Calculated properties

crystal; symmetry; functional; result
AuHg2AlS4; No. 121; HSE06; unit-cell volume (16 atoms) 373.7 Å³
Ti6CuRu2Zn3; Cmmm; PET-OMat-S (machine-learned potential); "cell volume V 362.5 Å³; number of formula units Z 2"
Ra2SiS4; No. 62; r2SCANh; "conventional cell volume 812.8 Å³; number of formula units Z 4; volume per atom 29.03 Å³"
Co4Pd3Pt2Ni4; No. 8; PET-OMat-S (machine-learned potential); "cell volume 331.9 Å³; number of atoms in the cell 26"
pyrochlore La2Mo2O7; -; r²SCAN; volume of the unit cell (88 atoms) 1189 Å³
stishovite (SiO2); P42/mnm; PBEsol; cell volume (6 atoms) 47.73 Å³
Ir3Co2; I4/mmm; r²SCAN; cell volume (Z = 2) 130.5 Å³
SrCaTi2O6; No. 65; RPBE+U; "volume of the conventional unit cell 245.7 Å³; number of formula units Z 2"
Np3Tl; Pm-3m; PET-OMat-S (machine-learned potential); unit cell volume (4 atoms) 101.2 Å³
Sr2BiInS5; No. 36; r2SCAN+rVV10; "cell volume V 897.5 Å³; number of atoms in the cell 36; volume per atom 24.93 Å³"
SrPdBi2O6; R3; r²SCAN; "cell volume V (hexagonal axes, 30 atoms) 448.6 Å³; volume per atom 14.95 Å³"
Na3YBr6 (sodium yttrium bromide); No. 225; r²SCAN; "unit cell volume 1379 Å³; number of formula units Z 4; volume per atom 34.47 Å³"
Ti5Rh6In; P-3m1; r2SCAN+rVV10; "unit cell volume 180.5 Å³; number of atoms in the cell 12"
ordered Al0.625Ga0.375P0.125As0.875; No. 8; r²SCAN; "unit cell volume 723.9 Å³; number of atoms in the cell 32"
CrNi27Si26; No. 221; PBEsol; cell volume (Z = 1) 595.1 Å³
PdNi3GeSi; No. 11; PBE; "cell volume 148.9 Å³; number of atoms in the cell 12; volume per atom 12.41 Å³"
CdHg2S2Se; No. 160; r²SCAN; unit-cell volume (hexagonal axes, 18 atoms) 485.4 Å³
MgSiN2 (magnesium silicon nitride); No. 160; r²SCAN; "cell volume V (hexagonal axes, Z = 3) 129.7 Å³; volume per atom 10.80 Å³"
Re2STe3; No. 164; optPBE-vdW; "unit-cell volume 299.8 Å³; number of formula units Z 2; volume per atom 24.98 Å³"
PdI2Br; No. 70; r2SCAN+rVV10; "conventional cell volume 1894 Å³; number of formula units Z 16; volume per atom 29.59 Å³"
Ge3N4 (trigermanium tetranitride); No. 159; PET-MAD-S 1.6+D3(BJ) (machine-learned potential); conventional cell volume (Z = 4) 343.5 Å³
EuCu(SeO3)2; No. 15; r2SCAN+U; "volume of the conventional unit cell 592.8 Å³; number of atoms in the cell 40; volume per atom 14.82 Å³"
γ-tungstic oxide; -; PBEsol; "unit cell volume 438.1 Å³; number of atoms in the cell 32; volume per atom 13.69 Å³"
SrGa2Sb2O7; No. 155; r²SCAN; "unit-cell volume (hexagonal axes) 608.8 Å³; number of atoms in the cell 36"